DFT results

Formula & Symmetry & Functional & Remark & Result \\
\hline
NbO₃Sr & I4/mcm, no. 140 & r2SCAN meta-GGA & - & Nb 4d orbital occupancy per atom 3.0; Nb 4d-band center vs. EF (occupied states) -5.55 eV; O 2p orbital occupancy per atom 5.0; O 2p-band center vs. EF (occupied states) -6.14 eV \\
AsBaFIr & P4/nmm, no. 129 & r2SCAN meta-GGA & - & ε2^inter(0.5 eV) 1.6; ε2^inter(0.75 eV) 3.7; ε2^inter(1 eV) 3.4; ε2^inter(1.25 eV) 5.7; ε2^inter(1.5 eV) 5.4; ε2^inter(2 eV) 4.0 \\
C2/m Al2O3(100) on Fm-3m Cu(100) & - & r2SCAN+rVV10 & this method missed its lab check & total (electronic + ionic) dielectric constant of the film's bulk phase along the interface normal 8.03; high-frequency relative permittivity ε∞ of the film's bulk crystal along the interface normal 3.01 \\
Ni4TiGe3 & Im-3m & DFT (PBEsol) & - & lowest Γ-point phonon frequency excluding acoustic modes (imaginary reported as negative) -45.35 1/cm \\